{"compound": "A15 Cr3Ge", "method": "r2SCAN", "volume of the unit cell (8 atoms) [Å³]": 102.2}